{"compound": "CuRh2Te4", "space_group": "C2/m, No. 12", "method": "r²SCAN+rVV10", "net moment [μB/formula unit]": 0.00}
{"compound": "NbMo2CrO6", "space_group": "R3, No. 146", "method": "MS1", "remark": "another spin order may be lower", "total magnetic moment [μB/formula unit]": 3.00}
{"compound": "Pt2In", "space_group": "I41/amd", "method": "r2SCAN", "net magnetic moment [μB per formula unit]": 0.00}
{"compound": "Cd2SeS", "space_group": "Pmc21, No. 26", "method": "HSE06", "total spin moment [μB per formula unit]": 0.00}
{"compound": "Ca3LaGdTh3Br24", "space_group": "Pm, No. 6", "method": "r²SCAN+rVV10", "remark": "the magnetic order is undecided", "total magnetic moment [μB/formula unit]": 7.00}
{"compound": "ReNiB", "space_group": "Pnma", "method": "r2SCAN", "magnetic moment [μB per formula unit]": 0.00}
{"compound": "Sr5In3", "space_group": "I4/mcm, No. 140", "method": "r²SCAN+rVV10", "magnetic moment [μB/formula unit]": 0.00}
{"compound": "Mg2Ti5C3", "space_group": "R-3m, No. 166", "method": "r2SCAN", "total spin moment [μB per formula unit]": 0.00}
{"compound": "Sc3Ni2As2", "space_group": "R-3m, No. 166", "method": "r2SCAN", "remark": "the magnetic order is undecided", "total spin moment per formula unit [μB]": 0.6}
{"compound": "Sc2OsB", "space_group": "R-3m, No. 166", "method": "r2SCAN", "magnetic moment per formula unit [μB]": 0.00}
{"compound": "Hf3Sn5S12", "space_group": "P-1, No. 2", "method": "r²SCAN+rVV10", "net moment per formula unit [μB]": 0.00}
{"compound": "Co2Pt5Sn", "space_group": "P4/mmm, No. 123", "method": "PBE", "magnetic moment [μB/formula unit]": 5.48}
{"compound": "NaGdO2", "space_group": "I41/amd, No. 141", "method": "HSEsol", "remark": "other calculations of this phase find no net moment", "net magnetic moment [μB per formula unit]": 7.0}
{"compound": "EuZnGeS4", "space_group": "Fddd, No. 70", "method": "HSE06", "magnetic moment [μB per formula unit]": 3.5}
{"compound": "TaSeS", "space_group": "P63mc, No. 186", "method": "rev-vdW-DF2", "net moment per formula unit [μB]": 0.00}
{"compound": "rutile NiF2", "space_group": "P42/mnm, No. 136", "method": "MS-B86bl", "remark": "not the ground state", "magnetic moment per formula unit [μB]": 2.00}
{"compound": "LiSi2B", "space_group": "P42/nmc, No. 137", "method": "r2SCAN", "total magnetic moment per formula unit [μB]": 0.00}
{"compound": "Na2CuO2", "space_group": "Immm", "method": "r2SCAN", "total spin moment [μB/formula unit]": 0.00}
{"compound": "Ti2Ir2Co2ZnAl", "space_group": "P-4m2, No. 115", "method": "WC", "remark": "other calculations of this phase find no net moment", "total magnetic moment per formula unit [μB]": 1.02}
{"compound": "Fe2Ir", "space_group": "Cmcm, No. 63", "method": "r2SCAN", "total magnetization [μB per formula unit]": 7.0}
{"compound": "LaRh2Ga2", "space_group": "P4/nmm", "method": "r2SCAN", "magnetic moment per formula unit [μB]": 0.00}
{"compound": "La15Cu16AlO48", "space_group": "R3", "method": "r²SCAN+U", "net magnetic moment [μB per formula unit]": 0.00}
{"compound": "CeSnGe", "space_group": "Cmcm, No. 63", "method": "PBEsol", "remark": "the magnetic order is undecided", "magnetic moment [μB per formula unit]": 0.26}
{"compound": "KHF2", "space_group": "Pnnm, No. 58", "method": "r2SCAN", "total magnetic moment per formula unit [μB]": 0.00}